{"compound": "MgCuO2", "space_group": "Amm2", "method": "DFT-r2SCAN", "net magnetisation per formula unit [μ_B]": 0.00}
{"compound": "Sc2Ir3Ge", "space_group": "P63/mmc", "method": "DFT-r2SCAN", "net magnetisation per formula unit [μ_B]": 0.00}
{"compound": "KTl4O2I", "space_group": "P2_1/m", "method": "r2SCAN+rVV10", "net magnetisation per formula unit [μ_B]": 0.00}
{"compound": "SrLaMnRuO6", "space_group": "Pc", "method": "r2SCAN+U", "net magnetisation per formula unit [μ_B]": 2.0}
{"compound": "Ni3P", "space_group": "I-4", "method": "vdW-DF3-opt2", "net magnetisation per formula unit [μ_B]": 0.00}
{"compound": "Mg2TiO3", "space_group": "P31m", "method": "DFT-r2SCAN", "net magnetisation per formula unit [μ_B]": 0.00}
{"compound": "LuCuSi", "space_group": "P6_3/mmc", "method": "DFT-PBE", "net magnetisation per formula unit [μ_B]": 0.00}
{"compound": "K2CoMnS4", "space_group": "P2/c", "method": "DFT-r2SCAN", "net magnetisation per formula unit [μ_B]": 0.00}
{"compound": "Th2O3Br2", "space_group": "R-3m", "method": "DFT-r2SCAN", "net magnetisation per formula unit [μ_B]": 0.00}
{"compound": "Cs3AcBr6", "space_group": "R-3c", "method": "r2SCAN+rVV10", "net magnetisation per formula unit [μ_B]": 0.00}
{"compound": "UPS", "space_group": "P4/nmm", "method": "PBEsol+SOC", "remark": "doubtful", "net magnetisation per formula unit [μ_B]": 1.01}
{"compound": "SrTlCr2F11", "space_group": "I4/m", "method": "PBE+U", "remark": "another spin order may be lower", "net magnetisation per formula unit [μ_B]": 6.0}